First-principles data

Q: What does the study of a defect in DD-RSH-CAM (with r2SCAN+rVV10's lattice and size correction) give for the Ag_i defect in Sn3O4 (tritin tetroxide) (P21/c, monoclinic)?
A: The depth of the defect donor level below the conduction band edge (DD-RSH-CAM functional) is 0.40 eV, the DD-RSH-CAM acceptor transition level of the defect relative to the valence band maximum is 2.51 eV and the DD-RSH-CAM energy separation between the deepest defect level and the nearer of the VBM and CBM is 0.40 eV.

Q: What does the study of a defect in DD-RSH-CAM (with r2SCAN's lattice and size correction) give for the H_i defect in B3 magnesium telluride?
A: The depth of the defect donor level below the conduction band edge (DD-RSH-CAM functional) is 2.02 eV, the DD-RSH-CAM acceptor transition level of the defect relative to the valence band maximum is 1.97 eV, the DD-RSH-CAM energy separation between the deepest defect level and the nearer of the VBM and CBM is 1.97 eV and the DD-RSH-CAM formation energy of H_i⁺ at the VBM referenced to H2 gas is 0.24 eV.

Task: estimate the the study of a defect in DD-RSH-CAM (on r2SCAN's structures) result for N on O's site in AgInW2O8 (P2/c).
Answer: depth of the defect donor level below the conduction band edge (DD-RSH-CAM functional) 3.07 eV and DD-RSH-CAM acceptor transition level of the defect relative to the valence band maximum 1.64 eV